- Immm Na2PtO2(011) on P-4m2 InGaAs2(100) [zincblende (110)]: r²SCAN+rVV10 work per unit area to separate the interface into two free surfaces 0.47 J m⁻², shortest distance across the interface 2.22 angstrom, interface dipole -1.77 eV
- Pmn21 Te2SO7(010) with a F-43m CdTe(100) overlayer: r²SCAN+rVV10 work per unit area to separate the interface into two free surfaces 0.18 J m⁻², shortest distance across the interface 2.75 angstrom, interface dipole 0.32 eV
- Pmc21 AlGaN2(100) [wurtzite (11-20)] with a P4/mmm NbIr(101) overlayer: r²SCAN+rVV10 (remark: this method failed a lab check: work of separation) work per unit area to separate the interface into two free surfaces 2.99 J m⁻²
- Pm-3m YbHg(110) with an I4/mmm TiAl3(112) overlayer: r²SCAN+rVV10 work per unit area to separate the interface into two free surfaces 2.11 J m⁻², shortest distance across the interface 2.74 angstrom, work function of TiAl3 minus that of YbHg 0.746 eV
- P-3m1 Sb2Te(0001) on Fm-3m Rh2P(111): r²SCAN+rVV10 work per unit area to separate the interface into two free surfaces 1.49 J m⁻², shortest distance across the interface 2.52 angstrom, work function of Sb2Te minus that of Rh2P 0.0549 eV
- Fd-3m TiW(110) [bcc (110)] with an I4/mmm La2BiO2(103) overlayer: r²SCAN+rVV10 work per unit area to separate the interface into two free surfaces 2.27 J m⁻², shortest distance across the interface 2.01 angstrom, work function of La2BiO2 minus that of TiW -1.11 eV
- R-3m NaHoS2(0001) with a Cmc21 K2Se3(100) overlayer, fit 2: r²SCAN+rVV10 work per unit area to separate the interface into two free surfaces 0.228 J m⁻², shortest distance across the interface 2.85 angstrom, interface dipole 1.08 eV
- Ia-3 In2O3(100) with a P-6m2 MoP(10-10) overlayer: r²SCAN+rVV10 (remark: this method failed a lab check: work of separation) work per unit area to separate the interface into two free surfaces 1.35 J m⁻²
- R-3m KLuS2(10-14) with a Pbcn W2C(010) overlayer: r²SCAN+rVV10 (remark: this method failed a lab check: work of separation) work per unit area to separate the interface into two free surfaces 1.58 J m⁻²
- Fm-3m HfO2(110) with a Fm-3m Ag(110) overlayer: r²SCAN+rVV10 (remark: this method failed a lab check: work of separation) work per unit area to separate the interface into two free surfaces 0.920 J m⁻²
- Pnma YCuS2(100) with a C2221 BaNb2O6(001) overlayer: r²SCAN+rVV10 work per unit area to separate the interface into two free surfaces 1.59 J m⁻², shortest distance across the interface 2.30 angstrom, interface dipole -1.50 eV
- Au(111) coating on TiO2(101) (anatase structure): r²SCAN+rVV10 (remark: this method failed a lab check: a work of adhesion's change between two substrates) reversible work per unit area to separate the interface into two free surfaces 0.58 J m⁻², metal–substrate work of adhesion Wa (not exceeding 2σ_metal) 0.58 J m⁻², equilibrium contact angle 122 deg; vs measured: Au on TiO2: work of adhesion = 0.71 J/m² ((110) face, solid metal particles, ultrahigh vacuum, HRSEM particle shape)